| Crystal | Space group | Functional | Remark | Magnetic moment [μB/formula unit] |
|---|---|---|---|---|
| monoclinic YRhNi2 | #12 | HSE06 | doubtful: it relaxed to a cell whose proportions differ from the given one's by over 8%; another spin order may be lower | 1.34 |
| SC16 GaAs | #205 | r2SCAN | - | 0.00 |